Calculated properties

YGa3O6 (space group R3, #146) was studied in GGA-PBE, where its cell volume (hexagonal axes, 30 atoms) equals 332.3 Å³.

Within GGA-PBE, AgCaLaTeO6 (space group F-43m, #216) is found to have a cell volume V of 576.7 Å³ and a number of atoms in the cell of 40.

Mg2Hg3S2Te3 (space group R3m, #160) was studied in MACE-MPA-0 (machine-learned potential), where its conventional cell volume (hexagonal axes) equals 958.2 Å³ and its number of atoms in the cell equals 30.

PdNiAl3 (space group P3m1, #156) was studied in LDA, where its conventional cell volume equals 71.64 Å³, its number of atoms in the cell equals 5 and its volume per atom equals 14.33 Å³.

Pb6HfO8 (space group Fm-3m) was studied in r²SCAN, where its volume of the conventional unit cell equals 1082 Å³, its number of atoms in the cell equals 60 and its volume per atom equals 18.03 Å³.

Within r²SCAN, Sb (space group Pm-3m, #221) is found to have a unit-cell volume of 29.24 Å³ and a number of atoms in the cell of 1.

Ba2SrCu6Ga3 (space group C2/m, #12) was studied in HSE, where its unit cell volume equals 542.4 Å³ and its number of formula units Z equals 2.

Within WC, MgSc2Zr (space group P4/mmm, #123) is found to have a unit cell volume (Z = 1) of 91.43 Å³.

BiHgSbS4 (space group C2/m, #12) was studied in r²SCAN+rVV10, where its unit cell volume equals 705.3 Å³ and its number of atoms in the cell equals 28.

CoTe2 (space group P63mc, #186) was studied in r²SCAN+rVV10, where its unit cell volume (6 atoms) equals 137.9 Å³ and its volume per atom equals 22.99 Å³.

Within LDA, MgCd5S2Te4 (space group P3m1, #156) is found to have a volume of the unit cell (12 atoms) of 351.5 Å³.

AsP5 (space group Cm) was studied in HSE06+D3(BJ), where its unit cell volume (12 atoms) equals 222.1 Å³.

Within r²SCAN, ScRhGe (space group Pnma, #62) is found to have a volume of the conventional unit cell (12 atoms) of 199.7 Å³.

CdSe (space group I4/m, #87) was studied in HSE, where its unit cell volume equals 552.6 Å³ and its number of formula units Z equals 8.

Within GGA-PBEsol, Hg2SnSe4 (space group I-4, #82) is found to have a unit cell volume of 388.2 Å³, a number of atoms in the cell of 14 and a volume per atom of 27.73 Å³.

Within GGA-PBE, Hf2TiO6 (space group P21/c) is found to have a conventional cell volume of 214.4 Å³ and a number of formula units Z of 2.